First-principles data

Compound, Symmetry, System, Functional, Remark, Result
LaNi₄Rh, Cmmm, -, r²SCAN, -, CIE 1976 lightness 82; redness (a*) 1; b* (CIELAB color) 3; C*ab 3
KCoRhSe₃, P2₁/m, -, r²SCAN, -, theoretical VBM–CBM gap 0.67 eV
NaScTe₂, P3̄m1, -, GGA-PBEsol, -, elastic tensor component C13 19.14 GPa; elastic tensor component C33 57.29 GPa; elastic tensor component C44 20.23 GPa; Poisson's ratio (Voigt–Reuss–Hill average) 0.250; polycrystalline longitudinal elastic wave velocity vl 3.657 km/s; polycrystalline shear wave velocity 2.110 km/s
Ca3CuRhO6, C2/c, -, r²SCAN, -, CBM effective mass 8.40 m0
wurtzite GaN, -, complex of a B dopant on a Ga site and a S dopant on a N site (B_Ga–S_N), HSE, shallow levels aren't counted, sole stable charge state q 1 e
VW5Cr4, P4/mmm, -, r²SCAN, -, bulk modulus B0 292 GPa
TiSnS₂Te₂, P3m1, on the lattice of ZrSnS2Te2, r2SCAN+D3(BJ), -, average nearest-neighbor distance 2.659 Å; average nearest-neighbor distance at the 3-coordinate Ti site 2.461 Å
Tl₃ReO₆, P1̄, -, r²SCAN, -, calculated density 7.76 g/cm^3; energy relative to competing phases 77 meV per atom; atomization energy per atom 4.30 eV/atom
Sr₂MgIr₃Sb₄, P4̄m2, "neutral missing Sb atom (v_Sb) (site 1 of 3), 30-atom cell", GGA-PBEsol, -, mean density of states in a window of roughly ±0.4 eV centred on EF 0.560 states/eV per atom
CuAuO₂, P2₁/c, "temperature: 600, bands: hse06, carriers: holes, doping: 19", "strained cells' levels (r2SCAN, without spin-orbit coupling)", -, DP constant for holes 3.8 eV
In₄AlPSb₄, R3m, -, r²SCAN, -, softest optical mode frequency at q = 0 (negative if unstable) 27.63 cm^-1
InGaN₂(110) [wurtzite (10-10)] covered by ScB₂(112̄0), -, -, r2SCAN+rVV10, this method failed a lab check: work of separation, interface separation energy 3.32 J/m2
ZrNi₂Si₂, I4/mmm, at 5 GPa, GGA-PBEsol, without LO-TO splitting, highest-frequency Γ mode without LO–TO splitting 524 cm^-1
Ca3LaCo8P8, P4/mmm, -, r²SCAN, -, n(P 3p) per atom summed over filled states 3.9; occupied P 3p band centre relative to EF -4.73 eV
La2MnAgC, P4/mmm, -, r²SCAN, -, total magnetic moment per atom 0.00 μB per atom
Y₃Cu₄Ag₂, C2/m, -, r²SCAN, -, mean atomic volume 19.4 Å³ per atom
Cu₂SiSe₃, Cc, -0.8% biaxial strain in the (010) plane, r²SCAN, -, theoretical smallest direct gap 0.749 eV
Zr₅InSi₃, P6₃/mcm, -, r²SCAN, -, bulk modulus B0 125 GPa
orthorhombic Sb₂Se₃, -, valence-band holes, r2SCAN+SOC, "The undoped crystal's own electrons and holes change the coefficient by 10 μV/K or more up to 10¹⁸ per cm³ at 900 K, and the second set's often at heavier doping and lower temperature too. Those values hang on the gap, and on giving electrons and holes the same relaxation time. r2SCAN usually makes a gap too narrow. HSE06 gives these bands a gap of 1.31 eV", thermopower S with 1e+18 carriers/cm³ at room temperature 586 μV K⁻¹; thermopower S with 1e+19 carriers/cm³ at room temperature 388 μV K⁻¹; thermopower S with 1e+20 carriers/cm³ at room temperature 190 μV K⁻¹; thermopower S with 1e+21 carriers/cm³ at room temperature 38 μV K⁻¹
"a-Ta–Ni–Si (76 at.% Ta, 12 at.% Ni and 12 at.% Si)", -, -, r²SCAN, a learned potential made the glass; this method failed its lab check, total thermal conductivity k (100 K) 1.85 W m-1 K-1; total thermal conductivity k (150 K) 2.63 W m-1 K-1; total thermal conductivity k (200 K) 3.38 W m-1 K-1; total thermal conductivity k (250 K) 4.14 W m-1 K-1; total thermal conductivity k (400 K) 6.42 W m-1 K-1; total thermal conductivity k (500 K) 7.96 W m-1 K-1
"non-crystalline Al-Hf-O-N (cation ratio Al:Hf = 62:38, N/(N+O) = 0.12)", -, -, r²SCAN, a learned potential made the glass, εs 14.357
Zr₂O(AsO₄)₂, Cmce, -, r²SCAN, -, mean atomic volume 14.4 Å³ per atom
InIrSe₃, R3̄, electrons in the conduction band, r2SCAN+SOC, "The undoped crystal's own electrons and holes change the coefficient by 10 μV/K or more up to 10¹⁹ per cm³ at 600 K and up to 10¹⁹ at 900 K, and the second set's often at heavier doping and lower temperature too. Those values hang on the gap, and on giving electrons and holes the same relaxation time. r2SCAN usually makes a gap too narrow. HSE06 gives these bands a gap of 0.73 eV", thermopower S with 1e+18 carriers/cm³ at 900 K -123 μV K⁻¹; thermopower S with 1e+19 carriers/cm³ at 900 K -143 μV K⁻¹; thermopower S with 1e+20 carriers/cm³ at 900 K -153 μV K⁻¹; thermopower S with 1e+21 carriers/cm³ at 900 K -110 μV K⁻¹
RbAgSnBi₂, Pnma, -, r2SCAN+rVV10, -, mean atomic volume 33.0 Å³ per atom